DFT results

Crystal & Symmetry & Theory & Re εr at 633 nm wavelength & Imaginary part of the relative permittivity at 633 nm \\
\hline
Pd4PtCu7 & P-3m1 & r²SCAN & -13 & 16 \\
Ta8B11 & Imm2 & r²SCAN & 3.3 & 22 \\
Y3As2Se & P-3m1 & r²SCAN & 7.6 & 2.8 \\
Hf2AuSb3 & P-4m2 & r²SCAN & -2.2 & 19 \\
V6IrAl & Amm2 & r²SCAN & -4.4 & 31 \\
Ni8PtSi4B2 & I-42m & r²SCAN & 3.4 & 22 \\
Ba4CuAu3 & Pmm2 & r²SCAN & -4.9 & 7.7 \\
RuRh5Pd2 & I4/mmm & r²SCAN & -33 & 31 \\
ZrRhIrPt & Pmmm & r²SCAN & 6.9 & 19 \\
Y3Cu4As4O2 & I4/mmm & r²SCAN & 16 & 20 \\
orthorhombic RhSi & - & r²SCAN & 19 & 10 \\
Sr6Bi3O2 & I4/mmm & r2SCAN+rVV10 & 6.1 & 0.24 \\
MgRh2Sn & P4/mmm & r²SCAN & 1.5 & 18 \\
SmNi2As2 & P4/nmm & r²SCAN & 2.5 & 17 \\
Hf4Pd15Au & P4/mmm & r²SCAN & 24 & 27 \\
Yb2Cu4As3 & P-62m & r²SCAN & 12 & 9.3 \\